Calculated properties

Compound  Symmetry  System  Theory  Remark  Result
perovskite ScHoO3  -  p-type transport  hybrid DFT (HSE06)  -  maximum PF/τ at room temperature 8.2 ×10¹⁰ W/(m K² s); maximum PF/τ at 600 K 25 ×10¹⁰ W/(m K² s); maximum PF/τ at 900 K 34 ×10¹⁰ W/(m K² s)
hexagonal Ti6Si2B  P-62m  -  DFT (r2SCAN)  without LO-TO splitting  maximum zone-center phonon frequency (no LO-TO splitting) 602 cm⁻¹
L12 AgPt3  Pm-3m  -  DFT (r2SCAN)  -  imaginary part of the dielectric constant due to interband transitions at 0.5 eV 99; imaginary part of the dielectric constant due to interband transitions at 0.75 eV 100; imaginary part of the dielectric constant due to interband transitions at 1 eV 45; imaginary part of the dielectric constant due to interband transitions at 1.25 eV 35; imaginary part of the dielectric constant due to interband transitions at 1.5 eV 25; imaginary part of the dielectric constant due to interband transitions at 2 eV 17
orthorhombic NiLa4Ge3  Pmm2  -  DFT (r2SCAN)  -  paramagnetic Curie temperature θp 84 K
orthorhombic AlCoNi  Cmcm  -  PBEsol+SOC  -  magnetic moment per atom 0.49 μB per atom
monoclinic CoSeO3·2H2O  P2_1/c  -  r2SCAN+U  -  nearest-neighbour bond length d(H–O) 0.97 Å; nearest-neighbour bond length d(Se–O) 1.70 Å; nearest-neighbour bond length d(Co–O) 2.04 Å
tetragonal Hf2ON2  I4/mmm  -  DFT (r2SCAN)  -  fixed-lattice el-ph contribution to dE_g/dT at room temperature -0.20 meV/K; electron-phonon zero-point renormalization of the band gap (fixed lattice) -229 meV; vibrational correction to the static bandgap at room temperature without lattice expansion -260 meV
trigonal ScY3C2Se2  P3m1  (11-20) surface plane, t_film = 9.1 Å  DFT (PBEsol)  -  surface ionisation energy 3.67 eV
triclinic C3H11MnNO8P2  P-1  -  r2SCAN+U+rVV10  -  formation energy relative to the convex hull 112 meV/atom; D_calc 2.26 g/cm³
sperrylite (PtAs2)  -  C_As  hybrid DFT (HSE06)  -  (0/−) charge transition level above the VBM 0.00 eV; (0/−) charge transition level below the CBM 0.61 eV
Se0.66Sb0.24Ge0.1 glass  -  -  r2SCAN+rVV10  a learned potential made the glass; its conductivities tend to be high  Cahill-Pohl minimum thermal conductivity at room temperature 0.26 W m-1 K-1; high-T Cahill-Watson-Pohl minimum thermal conductivity 0.27 W m-1 K-1; speed of sound (longitudinal) 2.25 km/s; transverse sound speed cT 1.21 km/s
GeNbTe6  C2/m  -  r2SCAN+rVV10  -  magnetic moment per atom 0.00 μB per atom
monolayer WSSe (S side down) on Ti3C2Cl2  -  -  r2SCAN+rVV10 with HSE06 band edges  this method failed a lab check: a barrier's change between two contacts, against spectra  barrier height ΦBn 0.622 eV; barrier height ΦBp 1.308 eV
hexagonal Sc2O  P6_3mc  lattice parameters set to Sc2N values  DFT (r2SCAN)  -  ρ × λ parallel to the c axis 15.83 10⁻¹⁶ Ω m²
cubic SnTiBa2O6  Fm-3m  pressure: 6 GPa  PET-OMat-S (machine-learned potential)  -  V/N 13.4 A^3/atom
Ba2CrTaO6  P63/mmc  -  r2SCAN+U  -  rms displacement of Ba along c at 298 K 0.077 Å; r.m.s. amplitude of thermal vibration of Ba transverse to the c-axis at T = 298 K 0.073 Å; rms displacement of Cr along c at 298 K 0.054 Å; r.m.s. amplitude of thermal vibration of Cr transverse to the c-axis at T = 298 K 0.057 Å; rms displacement of Ta along c at 298 K 0.050 Å; r.m.s. amplitude of thermal vibration of Ta transverse to the c-axis at T = 298 K 0.051 Å
orthorhombic ZnGdCsTe3  Cmcm  -  BEEF-vdW  -  formation energy per atom -1.15 eV per atom
orthorhombic Fe2Ba2O5  Imma  -  hybrid DFT (HSE06)  -  ion-clamped dielectric constant 4.75; index of refraction 2.18; optical anisotropy Δn 0.043; reflectivity below the band gap 0.138; optical polarizability 17.6 Å³ per formula unit
triclinic ZnCsBP2O8  P-1  -  DFT (r2SCAN)  -  upper limit of the phonon spectrum 1233 cm⁻¹; highest long-wavelength LO phonon frequency ωLO 1231 cm⁻¹; centroid of the phonon DOS 517 cm⁻¹; Debye temperature from the mean lattice vibrational frequency 992 K; largest frequency gap in the phonon band structure 137 cm⁻¹; ZPVE 96.2 meV/atom
orthorhombic USm2Se5  Pnma  -  r2SCAN+rVV10  -  density-of-states mass of conduction electrons 1.3 m0; conduction band effective density of states Nc at room temperature 3.5e+19 cm^-3; spacing of the two lowest conduction bands in the spin channel of the CBM 0.29 eV; hole mass 1.8 m0; effective hole mass for density of states calculations 2.8 m0; effective density of states for holes at room temperature 1.2e+20 cm^-3
monoclinic C12H8AuN5O3  C2  +1.5% (001) biaxial strain, out-of-plane dimension fixed  HSE06+D3(BJ)  -  conduction-band effective mass 3.21 m0
2H-GeSi  -  -  DFT (r2SCAN)  -  position of the strongest infrared absorption band 412 cm⁻¹; IIR of the strongest band 2.44 km/mol; total integrated IR intensity 3.90 km/mol; max. polar LO freq. 412 cm⁻¹
orthorhombic UMgB2O7  Pbcm  -  DFT (r2SCAN)  -  density-of-states mass of conduction electrons 28 m0; conduction band effective density of states Nc at room temperature 3.7e+21 cm^-3; energy separation between the two lowest conduction bands 0.00 eV; hole mass 4.1 m0; effective hole mass for density of states calculations 6.2 m0; effective density of states for holes at room temperature 3.9e+20 cm^-3
hexagonal VTaGe  P-62m  -  hybrid DFT (HSE06)  -  theoretical bandgap 0.00 eV